Simulation summary

Q: What does DFT-r2SCAN give for Sr2EuRuO6 in P21/c?
A: The lattice vibrational entropy at 50 K is 19 J/(mol K), the lattice vibrational entropy at 100 K is 68 J/(mol K), the lattice vibrational entropy at 200 K is 163 J/(mol K), the lattice vibrational entropy at 298 K is 239 J/(mol K), the lattice vibrational entropy at 600 K is 395 J/(mol K) and the lattice vibrational entropy at 1000 K is 518 J/(mol K).

Task: estimate the DFT-r2SCAN result for kieserite-type MgSeO4·H2O.
Answer: lattice vibrational entropy at 50 K 9.0 J/(mol K), lattice vibrational entropy at 100 K 33.3 J/(mol K), lattice vibrational entropy at 200 K 89.1 J/(mol K), lattice vibrational entropy at 298 K 136.8 J/(mol K), lattice vibrational entropy at 600 K 248.4 J/(mol K) and lattice vibrational entropy at 1000 K 344.7 J/(mol K)

When V3O5 (P2/c) is measured, the standard entropy is 163 J/(mol K) (298 K).
Task: estimate the r²SCAN+U result for V3O5 in P2/c.
Answer: lattice vibrational entropy at 50 K 3.2 J/(mol K), lattice vibrational entropy at 100 K 18.4 J/(mol K), lattice vibrational entropy at 200 K 71.2 J/(mol K), lattice vibrational entropy at 298 K 123.2 J/(mol K), lattice vibrational entropy at 600 K 240.8 J/(mol K) and lattice vibrational entropy at 1000 K 337.6 J/(mol K)

Q: What does DFT-r2SCAN give for Sr2ZrSnO6 in P21/c?
A: The lattice vibrational entropy at 50 K is 15 J/(mol K), the lattice vibrational entropy at 100 K is 59 J/(mol K), the lattice vibrational entropy at 200 K is 151 J/(mol K), the lattice vibrational entropy at 298 K is 225 J/(mol K), the lattice vibrational entropy at 600 K is 380 J/(mol K) and the lattice vibrational entropy at 1000 K is 502 J/(mol K).